Computed values

Formula  Space group  Functional  Remark  Result
ZrAsO4  Cm  DFT (r2SCAN)  signs depend on the cell's orientation  second harmonic generation (SHG) coefficient d33 7.36 pm/V; second harmonic generation (SHG) coefficient d11 -2.87 pm/V; second harmonic generation (SHG) coefficient d13 2.02 pm/V; second harmonic generation (SHG) coefficient d31 1.14 pm/V; second harmonic generation (SHG) coefficient d12 0.41 pm/V; second harmonic generation (SHG) coefficient d32 0.26 pm/V
SrCaSeS  R3m  DFT (r2SCAN)  signs depend on the cell's orientation  second harmonic generation (SHG) coefficient d33 0.13 pm/V; second harmonic generation (SHG) coefficient d22 -0.11 pm/V; second harmonic generation (SHG) coefficient d31 0.08 pm/V
3C-silicon carbide  F-43m  DFT (r2SCAN)  signs depend on the cell's orientation  second harmonic generation (SHG) coefficient d14 9.47 pm/V
TiPtSi  F-43m  DFT (r2SCAN)  signs depend on the cell's orientation  second harmonic generation (SHG) coefficient d14 28.3 pm/V
GaAl2P3  Cc  DFT (r2SCAN)  signs depend on the cell's orientation  second harmonic generation (SHG) coefficient d33 -27.9 pm/V; second harmonic generation (SHG) coefficient d12 -19.1 pm/V; second harmonic generation (SHG) coefficient d11 19.0 pm/V; second harmonic generation (SHG) coefficient d32 13.5 pm/V; second harmonic generation (SHG) coefficient d31 13.5 pm/V; second harmonic generation (SHG) coefficient d13 0.04 pm/V
Pb2ZrTiO6  I4mm  DFT (r2SCAN)  signs depend on the cell's orientation  second harmonic generation (SHG) coefficient d31 -11.7 pm/V; second harmonic generation (SHG) coefficient d33 -1.84 pm/V
BaMo2O5(SeO3)2  Cmc21  DFT (r2SCAN)  signs depend on the cell's orientation  second harmonic generation (SHG) coefficient d33 -10.7 pm/V; second harmonic generation (SHG) coefficient d32 0.82 pm/V; second harmonic generation (SHG) coefficient d31 -0.64 pm/V
BaLa2Se4  I-42d  DFT (r2SCAN)  signs depend on the cell's orientation  second harmonic generation (SHG) coefficient d14 7.39 pm/V